Calculated properties

| crystal | symmetry | functional | remark | result |
|---|---|---|---|---|
| tetragonal Sr₂CaGaN₃ | P4/mmm | r2SCAN0 | - | volume of the unit cell 128.6 Å³; number of atoms in the cell 7 |
| rhombohedral Sr₂LaIrO₆ | R3̄ | DFT-PBE | - | volume of the unit cell (hexagonal axes, 30 atoms) 455.6 Å³ |
| tetragonal HfO₂ | P4/nbm | DFT-PBEsol | - | volume of the unit cell (Z = 4) 130.4 Å³ |
| orthorhombic GeTe | - | rVV10 | doubtful: a label or description may not fit the structure that was computed | volume of the unit cell 233.0 Å³; number of atoms in the cell 8; volume per atom 29.12 Å³ |
| tetragonal CaMgPd₆ | P4/mmm | PET-MAD-S 1.6 (machine-learned potential) | - | volume of the unit cell (8 atoms) 129.0 Å³ |
| orthorhombic CrHfTiO₇ | Pbcm | r2SCAN+rVV10 | - | volume of the unit cell 522.8 Å³; number of formula units Z 4; volume per atom 13.07 Å³ |
| Zr10Sn5Bi3 | P-62m | r2SCAN+rVV10 | - | volume of the unit cell 405.0 Å³; number of atoms in the cell 18; volume per atom 22.50 Å³ |
| monoclinic InVTe₃ | P2₁/m | r2SCAN+rVV10 | - | volume of the unit cell 615.4 Å³; number of atoms in the cell 20; volume per atom 30.77 Å³ |